Compound	Symmetry	Theory	Result
RuBi4	P4/nbm	r2SCAN+rVV10	elastic tensor component C11 148 GPa; elastic tensor component C12 52.0 GPa; elastic tensor component C13 41.4 GPa; elastic tensor component C33 86.2 GPa; elastic tensor component C44 12.3 GPa; elastic tensor component C66 45.6 GPa
NbRhIr4	Cmmm	DFT (r2SCAN)	elastic tensor component C44 242 GPa; elastic tensor component C55 240 GPa; elastic tensor component C66 223 GPa
ZnSc2F8	C2/m	DFT (r2SCAN)	elastic tensor component C44 27.4 GPa; elastic tensor component C55 68.0 GPa; elastic tensor component C66 34.0 GPa; elastic tensor component C15 -52.6 GPa; elastic tensor component C25 16.8 GPa; elastic tensor component C35 -10.4 GPa
YIn7	Fm-3m	DFT (r2SCAN)	elastic tensor component C11 68.1 GPa; elastic tensor component C12 40.8 GPa; elastic tensor component C44 13.8 GPa
CdCN3H6I3	Cc	r2SCAN+rVV10	elastic tensor component C11 16.0 GPa; elastic tensor component C12 8.7 GPa; elastic tensor component C13 5.8 GPa; elastic tensor component C22 23.8 GPa; elastic tensor component C23 9.7 GPa; elastic tensor component C33 21.5 GPa
SrPd2SiP	I4mm	DFT (r2SCAN)	elastic tensor component C11 177 GPa; elastic tensor component C12 57.3 GPa; elastic tensor component C13 88.1 GPa; elastic tensor component C33 175 GPa; elastic tensor component C44 63.1 GPa; elastic tensor component C66 36.2 GPa
LaPt5Ge2	Immm	DFT (r2SCAN)	elastic tensor component C44 37.5 GPa; elastic tensor component C55 56.6 GPa; elastic tensor component C66 36.3 GPa
WCr2Si6	C222	DFT (r2SCAN)	elastic tensor component C44 157 GPa; elastic tensor component C55 166 GPa; elastic tensor component C66 183 GPa
Li2MnP2O7	P21/c	r2SCAN+U	elastic tensor component C44 41.3 GPa; elastic tensor component C55 35.9 GPa; elastic tensor component C66 38.9 GPa; elastic tensor component C15 0.5 GPa; elastic tensor component C25 8.6 GPa; elastic tensor component C35 -6.0 GPa
Ba2Bi	I4/mmm	r2SCAN+rVV10	elastic tensor component C11 43.7 GPa; elastic tensor component C12 8.2 GPa; elastic tensor component C13 14.9 GPa; elastic tensor component C33 64.5 GPa; elastic tensor component C44 11.8 GPa; elastic tensor component C66 19.0 GPa
AgSbTeSe	P4/mmm	r2SCAN+rVV10	elastic tensor component C11 103 GPa; elastic tensor component C12 78.6 GPa; elastic tensor component C13 33.1 GPa; elastic tensor component C33 111 GPa; elastic tensor component C44 15.8 GPa; elastic tensor component C66 46.8 GPa
ThCuPO	P4/nmm	DFT (r2SCAN)	elastic tensor component C11 286 GPa; elastic tensor component C12 74.6 GPa; elastic tensor component C13 101 GPa; elastic tensor component C33 196 GPa; elastic tensor component C44 85.8 GPa; elastic tensor component C66 76.2 GPa
Mo2Rh5Ir	Amm2	DFT (r2SCAN)	elastic tensor component C11 568 GPa; elastic tensor component C12 200 GPa; elastic tensor component C13 194 GPa; elastic tensor component C22 517 GPa; elastic tensor component C23 192 GPa; elastic tensor component C33 519 GPa
HoPtGa	Pnma	DFT (r2SCAN)	elastic tensor component C44 59.8 GPa; elastic tensor component C55 16.4 GPa; elastic tensor component C66 29.3 GPa
RbMoO3(IO3)	Pna21	DFT (r2SCAN)	elastic tensor component C11 50.7 GPa; elastic tensor component C12 18.5 GPa; elastic tensor component C13 17.4 GPa; elastic tensor component C22 68.6 GPa; elastic tensor component C23 21.5 GPa; elastic tensor component C33 95.3 GPa
C26H39Cl2N2O4Sc	C2	r2SCAN+rVV10	elastic tensor component C44 4.2 GPa; elastic tensor component C55 6.9 GPa; elastic tensor component C66 5.1 GPa; elastic tensor component C15 -2.3 GPa; elastic tensor component C25 1.5 GPa; elastic tensor component C35 -2.2 GPa